DFT results

When SnZr₈ (I4/mmm) is calculated with DFT (r2SCAN), the absorption of a small sphere in water (400 to 700 nm) is 14 μm²/μm³ and the absorption of a small sphere in water (700 to 1350 nm) is 4.3 μm²/μm³.

We ran DFT (r2SCAN) on AlIn₂Y₃ (Cmmm) and found that its absorption of a small sphere in water (400 to 700 nm) is 13 μm²/μm³ and its absorption of a small sphere in water (700 to 1350 nm) is 3.3 μm²/μm³.

When Sn₄Ga₃In₈ (P4̄m2) is calculated with DFT (r2SCAN), the absorption of a small sphere in water (400 to 700 nm) is 4.2 μm²/μm³ and the absorption of a small sphere in water (700 to 1350 nm) is 1.0 μm²/μm³.

When CuPt₅ (Cmmm) is calculated with DFT (r2SCAN), the absorption of a small sphere in water (400 to 700 nm) is 12 μm²/μm³ and the absorption of a small sphere in water (700 to 1350 nm) is 2.0 μm²/μm³.

When La4AuAsSe2 (P2/m) is calculated with r2SCAN+rVV10, the absorption of a small sphere in water (400 to 700 nm) is 16 μm²/μm³ and the absorption of a small sphere in water (700 to 1350 nm) is 14 μm²/μm³.

We ran DFT (r2SCAN) on Rh₂CoLaB (P4/mmm) and found that its absorption of a small sphere in water (400 to 700 nm) is 13 μm²/μm³ and its absorption of a small sphere in water (700 to 1350 nm) is 3.3 μm²/μm³.

We ran DFT (r2SCAN) on InCe₃ (Pm3̄m) and found that its absorption of a small sphere in water (400 to 700 nm) is 17 μm²/μm³ and its absorption of a small sphere in water (700 to 1350 nm) is 3.8 μm²/μm³.

We ran DFT (r2SCAN) on PdRh₄La₆ (I4̄2m) and found that its absorption of a small sphere in water (400 to 700 nm) is 13 μm²/μm³ and its absorption of a small sphere in water (700 to 1350 nm) is 5.5 μm²/μm³.